Computed values

formula & symmetry & functional & remark & result \\
\hline
InB4N5 & Imm2, #44 & GFN1-xTB (tight binding) & doubtful: it relaxed to a cell whose proportions differ from the given one's by over 8% & unit cell volume 156.1 Å³; number of formula units Z 2 \\
Y2PdAg & P4/mmm & BLYP+U & - & unit cell volume (Z = 1) 95.95 Å³; volume per atom 23.99 Å³ \\
BaLuAgSe2S & Cmcm, #63 & r²SCAN+rVV10 & - & unit cell volume 598.3 Å³; number of atoms in the cell 24 \\
KMgInSb2 & Cmme & r²SCAN+rVV10 & - & unit cell volume (20 atoms) 647.2 Å³ \\
K2CuTaO4 & P4/mmm, #123 & r²SCAN & - & unit cell volume 120.8 Å³; number of atoms in the cell 8 \\
LiF & Fm-3m & GGA-PBE & - & unit cell volume (Z = 4) 66.89 Å³; volume per atom 8.361 Å³ \\
ZrSnPt2Se8 & C2/m, #12 & rev-vdW-DF2 & - & unit cell volume (Z = 4) 1149 Å³ \\
perovskite Ti3AlC & - & HSE & - & unit cell volume (5 atoms) 71.26 Å³; volume per atom 14.25 Å³ \\
B2 ScRu & Pm-3m, #221 & GGA-PBEsol & - & unit cell volume 31.84 Å³; number of formula units Z 1 \\
Co2FePd5 & I4/mmm, #139 & HSE & - & unit cell volume 229.9 Å³; number of atoms in the cell 16 \\
AgAuCuVTe4 & P222 & r²SCAN & - & unit cell volume (Z = 1) 236.0 Å³ \\
Zr4AlCd & P-6m2, #187 & GGA-PBEsol & - & unit cell volume (Z = 1) 124.2 Å³ \\
MoPt2 & Immm, #71 & DFT-LDA & - & unit cell volume 88.17 Å³; number of atoms in the cell 6 \\
C12H8N4O2 & C2/m, #12 & rVV10 & - & unit cell volume 490.8 Å³; number of atoms in the cell 52; volume per atom 9.438 Å³ \\
Sc2BiS & R-3m, #166 & HSE & - & unit cell volume (hexagonal axes) 260.6 Å³; number of atoms in the cell 12 \\
rutile MgF2 & P42/mnm & PET-MAD-S 1.6 (machine-learned potential) & - & unit cell volume (6 atoms) 64.79 Å³ \\